Calculated properties

Calculations on Mo2 W5 (No. 12) with EAM (force field) yield a Hill shear modulus of 147.3 GPa and an E_VRH of 378.5 GPa.
Calculations on Ge6 Pd1 Yb2 (No. 38) with DFT-PBEsol yield a ΔE(f → empty bands) in the Hubbard-I limit of 6.4 eV.